| Formula | Space group | Theory | ⟨ε2^inter⟩ (800–2500 nm) |
|---|---|---|---|
| Zr2Zn2InGa | P-6m2 | DFT-r2SCAN | 26 |
| PdPt4Se8 | R-3m | DFT-r2SCAN | 20 |
| Y2AuSi2 | No. 127 | DFT-r2SCAN | 21 |
| Sc6PdAs2S3 | No. 12 | DFT-r2SCAN | 26 |
| Ba3Si5 | Cmcm | DFT-r2SCAN | 14 |
| Y2FeB10 | Pbam | DFT-r2SCAN | 9.6 |
| Sc2Pt9Zn | No. 123 | DFT-r2SCAN | 33 |
| ScAg2Sb | No. 123 | DFT-r2SCAN | 22 |
| TiWIr6 | No. 187 | DFT-r2SCAN | 30 |
| Au7Zn5 | No. 12 | DFT-r2SCAN | 46 |
| CoNiPt4 | No. 123 | DFT-r2SCAN | 49 |
| Pd2CuAu4 | No. 12 | DFT-r2SCAN | 20 |
| Cu3Au4 | No. 12 | DFT-r2SCAN | 13 |
| TiP | No. 194 | DFT-r2SCAN | 26 |
| Eu5V3O7S6 | Pmmn | DFT-r2SCAN | 3.3 |
| Sc6CuAs2 | P-62m | DFT-r2SCAN | 22 |
| AgAu6Sn | No. 38 | DFT-r2SCAN | 41 |
| CoPtCu | No. 129 | DFT-r2SCAN | 44 |
| YScMn2Si2 | No. 99 | DFT-r2SCAN | 25 |
| ZrNb3Ga2C2 | No. 156 | DFT-r2SCAN | 29 |
| Ti3Mo3Sb2 | R32 | DFT-r2SCAN | 46 |
| ZrNbC2 | P4/mmm | DFT-r2SCAN | 9.9 |
| ZrCo6Ge6 | No. 71 | DFT-r2SCAN | 29 |
| Mg3MoPd12 | No. 123 | DFT-r2SCAN | 61 |